At the r2SCAN+rVV10 level, NH4VCl3 (C222_1) shows a magnetic moment of 0.00 μB per formula unit. At the r2SCAN level, Zn(SH)2 (Fdd2) shows a net magnetic moment of 0.00 μB/formula unit. At the r2SCAN+rVV10 level, AgBi2Cl8 (P-1) shows a total magnetic moment of 0.00 μB per formula unit. At the LDA level, HfVS3Se (Pm) (remark: another spin order may be lower) shows a magnetic moment of 1.01 μB per formula unit. According to r2SCAN, CoZn2Se2O9 (P2_1/m) (remark: another spin order may be lower) has a magnetic moment of 3.00 μB/formula unit. At the r2SCAN level, La2Sc4O9 (C2/m) shows a magnetic moment of 0.00 μB/formula unit. According to r2SCAN, Ta2N (P-31m) has a total magnetic moment of 0.00 μB per formula unit. According to LDA, TiFeSn (F-43m) has a net magnetic moment per formula unit of 1.30 μB. At the r2SCAN+rVV10 level, Ga5SbAs4 (I-4) shows a total spin moment per formula unit of 0.00 μB. At the r2SCAN level, TiNbSi (P4/nmm) shows a net magnetic moment of 0.00 μB/formula unit. At the r2SCAN level, KN3O4 (P21/c) shows a net moment of 0.00 μB/formula unit. According to r2SCAN, Ba7Ga2(PO4)6 (R3) has a magnetic moment of 0.00 μB/formula unit. At the r2SCAN level, LaY2In (P4/mmm) shows a net moment per formula unit of 1.54 μB. At the r2SCAN+rVV10 level, orthorhombic NdFeO3 (remark: in its own antiferromagnetic order; 4f moments left out) shows a magnetic moment of 0.00 μB per formula unit. According to r2SCAN, AgMn3F7 (Imma) has a total spin moment of 0.00 μB per formula unit. At the r2SCAN level, TiMo3Fe8 (P3m1) shows a magnetic moment of 20.44 μB per formula unit.